crystal & symmetry & theory & result \\
\hline
TiTeHI & R3m, No. 160 & r2SCAN+D3(BJ) & volume of the conventional unit cell (hexagonal axes) 247.6 Å³; number of atoms in the cell 12 \\
VWCuPt & Pmmm, No. 47 & hybrid DFT (HSE06) & volume of the conventional unit cell (4 atoms) 55.23 Å³ \\
AgIn$_{3}$ & P4/mmm, No. 123 & SG4 & volume of the conventional unit cell (4 atoms) 89.60 Å³ \\
Ba$_{2}$InO$_{3}$Cl & P4/nmm, No. 129 & DFT (PBE) & volume of the conventional unit cell 278.0 Å³; number of formula units Z 2; volume per atom 19.86 Å³ \\
Sb$_{2}$RuFeO$_{6}$ & P4/mmm, No. 123 & MACE-MPA-0 (machine-learned potential) & volume of the conventional unit cell 123.0 Å³; number of formula units Z 1 \\
NiGeTe & P2$_{1}$/c, No. 14 & DFT (PBEsol) & volume of the conventional unit cell 222.8 Å³; number of atoms in the cell 12; volume per atom 18.57 Å³ \\
K$_{2}$Au$_{3}$Pb & Pmma, No. 51 & DFT (r2SCAN) & volume of the conventional unit cell (12 atoms) 345.2 Å³ \\
BaYAgS$_{3}$ & Cmcm, No. 63 & DFT (r2SCAN) & volume of the conventional unit cell 585.8 Å³; number of atoms in the cell 24 \\
MgAl8NO13F3 & P-1 & r2SCAN+rVV10 & volume of the conventional unit cell (Z = 2) 472.2 Å³ \\
GeC & P3m1, No. 156 & DFT (PBEsol) & volume of the conventional unit cell 74.38 Å³; number of formula units Z 3; volume per atom 12.40 Å³ \\
Y2NiSi & P21/m & DFT (r2SCAN) & volume of the conventional unit cell (8 atoms) 171.5 Å³ \\
HfTiSi2O8 & Pmmm & SevenNet-0 (machine-learned potential) & volume of the conventional unit cell 119.6 Å³; number of formula units Z 1; volume per atom 9.966 Å³ \\
Ti$_{8}$C$_{5}$ & R$\bar{3}$m, No. 166 & DFT (r2SCAN) & volume of the conventional unit cell (hexagonal axes, Z = 3) 482.0 Å³; volume per atom 12.36 Å³ \\
ZnGa$_{4}$Se$_{5}$ & P$\bar{3}$m1, No. 164 & HSE06+D3 & volume of the conventional unit cell 469.4 Å³; number of formula units Z 2; volume per atom 23.47 Å³ \\
Hf$_{3}$Zn & P4/mmm, No. 123 & optPBE-vdW & volume of the conventional unit cell (Z = 1) 81.90 Å³ \\
Cd$_{2}$Zn$_{2}$S$_{3}$Se & Cm, No. 8 & DFT (r2SCAN) & volume of the conventional unit cell 370.8 Å³; number of formula units Z 2 \\
PbSnS2 & Pmn21 & vdW-DF-cx & volume of the conventional unit cell (Z = 2) 200.4 Å³ \\
MnFe$_{6}$PtN$_{2}$ & P4/mmm, No. 123 & DFT (r2SCAN) & volume of the conventional unit cell 113.1 Å³; number of formula units Z 1 \\
Y$_{2}$In$_{2}$Se$_{5}$ & P$\bar{3}$m1, No. 164 & r2SCAN+rVV10 & volume of the conventional unit cell (9 atoms) 242.6 Å³ \\
Na$_{3}$LiI$_{4}$ & Pm$\bar{3}$m, No. 221 & DFT (PBE) & volume of the conventional unit cell 265.4 Å³; number of formula units Z 1 \\
YTiGe & P4/nmm, No. 129 & HISS & volume of the conventional unit cell 124.6 Å³; number of formula units Z 2 \\
Na$_{2}$LiSb & F$\bar{4}$3m, No. 216 & hybrid DFT (HSE06) & volume of the conventional unit cell (Z = 4) 367.2 Å³ \\
Li2Tl2NpS4 & C2/m & DFT (r2SCAN) & volume of the conventional unit cell (18 atoms) 421.2 Å³ \\
K$_{2}$PdH$_{6}$ & Fm$\bar{3}$m, No. 225 & MACE-MPA-0 (machine-learned potential) & volume of the conventional unit cell 555.4 Å³; number of formula units Z 4 \\
zinc-blende ZnS & - & PET-OMAD-S+D3(BJ) (machine-learned potential) & volume of the conventional unit cell (8 atoms) 149.4 Å³; volume per atom 18.68 Å³ \\
HfZr$_{3}$Pt$_{4}$Ge$_{4}$ & P$\bar{4}$3m, No. 215 & DFT (PBEsol) & volume of the conventional unit cell 229.7 Å³; number of atoms in the cell 12; volume per atom 19.14 Å³ \\
Hf2TaS2Se4 & P3m1 & r2SCAN+D3(BJ) & volume of the conventional unit cell 208.4 Å³; number of atoms in the cell 9; volume per atom 23.15 Å³ \\
cubic K$_{3}$Bi & - & SevenNet-l3i5+D3(BJ) (machine-learned potential) & volume of the conventional unit cell (16 atoms) 622.1 Å³ \\
Ge2Ga2S5 & P-3m1 & rev-vdW-DF2 & volume of the conventional unit cell 174.0 Å³; number of formula units Z 1 \\
C$_{10}$H$_{16}$CdN$_{6}$NiO$_{2}$ & C2/c, No. 15 & r2SCAN+rVV10 & volume of the conventional unit cell 1477 Å³; number of atoms in the cell 144 \\
InGa$_{3}$P$_{2}$As$_{2}$ & R3m, No. 160 & DFT (r2SCAN) & volume of the conventional unit cell (hexagonal axes) 547.9 Å³; number of formula units Z 3 \\
BaN$_{3}$Cl & P2$_{1}$/m, No. 11 & hybrid DFT (HSE06) & volume of the conventional unit cell (Z = 2) 196.4 Å³; volume per atom 19.64 Å³ \\